DFT results

Within r2SCAN, orthorhombic tungstic oxide (space group Pbcm, orthorhombic) is found to have an E_coh (SOC) of 6.33 eV atom⁻¹. In the lab, WO3 (P21/c) shows a cohesive energy of 2439.8 kJ/mol (enthalpy of atomisation at 298.15 K). Within r2SCAN, trigonal potassium hexacyanoplatinate(IV) (space group P-31m, trigonal) is found to have an E_coh (SOC) of 5.43 eV atom⁻¹. rhombohedral F6MgPt (space group R-3, rhombohedral) was studied in r2SCAN, where its E_coh (SOC) equals 3.96 eV atom⁻¹. Within r²SCAN+rVV10, triclinic F2N2O4Xe (space group P-1, triclinic) is found to have an E_coh (SOC) of 2.92 eV atom⁻¹. TaO(PO4) (space group Pnma) was studied in r2SCAN, where its E_coh (SOC) equals 6.40 eV atom⁻¹. Within r2SCAN, monoclinic La2Na2O6Pt (space group C2, monoclinic) is found to have an E_coh (SOC) of 5.32 eV atom⁻¹.